Calculated properties

Calculations on In5N2P2As (R3m) (+0.8% biaxial strain in the (0001) plane) with PBEsol yield a near-Fermi-level density of states (DOS, window half-width ≈ 0.2 eV) of 0.086 states/eV per atom, an elastic strain energy of 1.221 meV atom⁻¹ and an average in-plane normal stress (+ tensile, − compressive) of 1.086 GPa.
With HSE06, we obtain for HfPtPdCu (I-4m2) (biaxial ε∥ = +1.6%, (001) plane) a near-Fermi-level density of states (DOS, window half-width ≈ 0.2 eV) of 0.318 states/eV per atom, a mean magnitude of the group velocity on the Fermi surface of 6.549 10⁵ m/s and an average in-plane normal stress (+ tensile, − compressive) of 3.096 GPa.
Calculations on MnFe2Pt (R-3m) (lattice parameters set to MnFe2Ni values) with HSE06 yield a near-Fermi-level density of states (DOS, window half-width ≈ 0.2 eV) of 0.506 states/eV per atom, a spin polarization ratio near the Fermi energy of -50.71 % and a highest spin moment of any atom of 3.782 Bohr magnetons.
Calculations on MoPd2 (I4/mmm) (lattice parameters set to TaPd2 values) with HSE06 yield a near-Fermi-level density of states (DOS, window half-width ≈ 0.2 eV) of 0.563 states/eV per atom and a mean magnitude of the group velocity on the Fermi surface of 2.875 10⁵ m/s.
Calculations on W5TiNi2 (P-4m2) with HSE06 yield a near-Fermi-level density of states (DOS, window half-width ≈ 0.2 eV) of 0.686 states/eV per atom.
Calculations on Mo2Ga2C (P6_3/mmc) (-0.8% uniaxial deformation along [0001]) with PBEsol yield a near-Fermi-level density of states (DOS, window half-width ≈ 0.2 eV) of 0.402 states/eV per atom, an elastic strain energy of 0.766 meV atom⁻¹ and a uniaxial stress (tension positive) of -2.388 GPa.
Calculations on TiZrMo2Si2 (I4mm) (on the lattice of TiZrTa2Si2) with r2SCAN+SOC yield a near-Fermi-level density of states (DOS, window half-width ≈ 0.2 eV) of 0.561 states/eV per atom.
With GAM, we obtain for Sc2CoSiGe (C2/m) a near-Fermi-level density of states (DOS, window half-width ≈ 0.2 eV) of 0.673 states/eV per atom.
With HSE06, we obtain for YCuP2 (I-4m2) a near-Fermi-level density of states (DOS, window half-width ≈ 0.2 eV) of 0.172 states/eV per atom and a mean magnitude of the group velocity on the Fermi surface of 5.676 10⁵ m/s.
Calculations on CoNiAgIr (Pmm2) (+0.5% uniaxial deformation along [010]) with MS-PBEl yield a near-Fermi-level density of states (DOS, window half-width ≈ 0.2 eV) of 0.877 states/eV per atom, a mean magnitude of the group velocity on the Fermi surface of 3.190 10⁵ m/s, a spin polarization ratio near the Fermi energy of -37.04 %, a highest spin moment of any atom of 2.064 Bohr magnetons, an elastic strain energy of 0.106 meV atom⁻¹ and a uniaxial stress (tension positive) of 1.027 GPa.
With LDA (VWN), we obtain for Hf5Te4 (I4/m) (shear strain of +4.5% between the [001] and [100] directions) a near-Fermi-level density of states (DOS, window half-width ≈ 0.2 eV) of 0.561 states/eV per atom.
Calculations on Ga5Si (P-62m) with r2SCAN yield a near-Fermi-level density of states (DOS, window half-width ≈ 0.2 eV) of 0.397 states/eV per atom, an orientationally averaged unscreened plasma frequency of 12.56 eV, an ab-plane unscreened plasma frequency of 12.61 eV, a c-axis Drude plasma frequency of 12.47 eV, a directionally averaged resistivity–mean free path product of 5.128 10⁻¹⁶ Ω m² and a resistivity–mean free path product in the basal plane of 5.099 10⁻¹⁶ Ω m².
Calculations on the (10-10) surface plane of Hf3Zr3GaSb2 (P-62m) (6.5 Å thick layer) with r2SCAN yield a near-Fermi-level density of states (DOS, window half-width ≈ 0.2 eV) of 1.113 states/eV per atom.
With r2SCAN+rVV10, we obtain for NbTiGe (I4/mmm) a near-Fermi-level density of states (DOS, window half-width ≈ 0.2 eV) of 0.578 states/eV per atom.
With PBEsol, we obtain for Fe3Co3Pt2 (Fmmm) a near-Fermi-level density of states (DOS, window half-width ≈ 0.2 eV) of 1.004 states/eV per atom, a spin polarization ratio near the Fermi energy of -44.04 % and a highest spin moment of any atom of 2.711 Bohr magnetons.
Calculations on Ti5Rh3 (Im-3m) with r2SCAN yield a near-Fermi-level density of states (DOS, window half-width ≈ 0.2 eV) of 1.123 states/eV per atom, a modulus of rigidity (Hill average) of 46.04 GPa, an E_VRH of 127.3 GPa, an elastic constant C11 of 235.8 GPa, an elastic constant C12 of 153.2 GPa and an elastic constant C44 of 49.49 GPa.
With MGGAC, we obtain for MoRh6Sn (P4/mmm) (biaxial ε∥ = -1%, (001) plane) a near-Fermi-level density of states (DOS, window half-width ≈ 0.2 eV) of 0.571 states/eV per atom.
Calculations on Lu4SnSiS2 (I-4m2) (lattice parameters set to Y4SnSiS2 values) with PBEsol+U+SOC yield a near-Fermi-level density of states (DOS, window half-width ≈ 0.2 eV) of 0.217 states/eV per atom.
With r2SCAN+D3(BJ), we obtain for Y4HfRh5 (P4/mmm) a near-Fermi-level density of states (DOS, window half-width ≈ 0.2 eV) of 0.457 states/eV per atom.
Calculations on HfNbSi (Ima2) with r2SCAN yield a near-Fermi-level density of states (DOS, window half-width ≈ 0.2 eV) of 0.548 states/eV per atom, an orientationally averaged unscreened plasma frequency of 3.832 eV and a directionally averaged resistivity–mean free path product of 14.38 10⁻¹⁶ Ω m².
With HSE06, we obtain for Sc4Ru2NiGa (R-3m) a near-Fermi-level density of states (DOS, window half-width ≈ 0.2 eV) of 0.276 states/eV per atom.
With rMS-RPBEl, we obtain for In3AlBi4 (R3m) a near-Fermi-level density of states (DOS, window half-width ≈ 0.2 eV) of 0.073 states/eV per atom.
With LDA, we obtain for the (111) surface plane of β-Co (10.0 Å thick layer) a near-Fermi-level density of states (DOS, window half-width ≈ 0.2 eV) of 1.195 states/eV per atom, a spin polarization ratio near the Fermi energy of -69.13 % and a highest spin moment of any atom of 1.679 Bohr magnetons.
Calculations on the (100) surface plane of V5Ir (Cmmm) (8.5 Å thick layer) with SG4 yield a near-Fermi-level density of states (DOS, window half-width ≈ 0.2 eV) of 0.991 states/eV per atom.
Calculations on HfAu (P4/mmm) with N12 yield a near-Fermi-level density of states (DOS, window half-width ≈ 0.2 eV) of 1.026 states/eV per atom, a mean magnitude of the group velocity on the Fermi surface of 5.311 10⁵ m/s, an orientationally averaged unscreened plasma frequency of 6.930 eV, an ab-plane unscreened plasma frequency of 7.332 eV, a c-axis Drude plasma frequency of 6.045 eV and a directionally averaged resistivity–mean free path product of 6.394 10⁻¹⁶ Ω m².
With HSE06, we obtain for ZrAuCu (I4mm) a near-Fermi-level density of states (DOS, window half-width ≈ 0.2 eV) of 0.259 states/eV per atom and a mean magnitude of the group velocity on the Fermi surface of 2.469 10⁵ m/s.
Calculations on the (100) surface plane of Mn3Si (Pmmn) (4.1 Å thick layer) with PBEsol (remark: doubtful) yield a near-Fermi-level density of states (DOS, window half-width ≈ 0.2 eV) of 0.945 states/eV per atom, a spin polarization ratio near the Fermi energy of -23.39 % and a highest spin moment of any atom of 2.368 Bohr magnetons.
Calculations on Ni2CuSe6 (C2/m) (+1% uniaxial deformation along [010]) with r2SCAN (remark: doubtful: it relaxed to a cell whose proportions differ from the given one's by over 8%) yield a near-Fermi-level density of states (DOS, window half-width ≈ 0.2 eV) of 0.434 states/eV per atom, an elastic strain energy of 0.693 meV atom⁻¹ and a uniaxial stress (tension positive) of 1.145 GPa.
Calculations on V8Ru (I4/mmm) with PBEsol yield a near-Fermi-level density of states (DOS, window half-width ≈ 0.2 eV) of 1.221 states/eV per atom, a modulus of rigidity (Hill average) of 54.28 GPa, an E_VRH of 150.3 GPa, an elastic constant C11 of 333.2 GPa, an elastic constant C12 of 149.2 GPa and an elastic constant C13 of 164.2 GPa.
Calculations on ScAu3Al2 (P4/mmm) with rSCAN yield a near-Fermi-level density of states (DOS, window half-width ≈ 0.2 eV) of 0.349 states/eV per atom.
With MVS, we obtain for ZnWF6 (R-3) a near-Fermi-level density of states (DOS, window half-width ≈ 0.2 eV) of 1.239 states/eV per atom.
With mBEEF, we obtain for the (111) surface plane of Ti3Te (Pm-3m) (14.1 Å thick layer) a near-Fermi-level density of states (DOS, window half-width ≈ 0.2 eV) of 1.180 states/eV per atom.